First-principles data

| formula | symmetry | method | volume per atom [Å3/atom] |
|---|---|---|---|
| monoclinic Al4Ag | C2/m | rVV10 | 16.8 |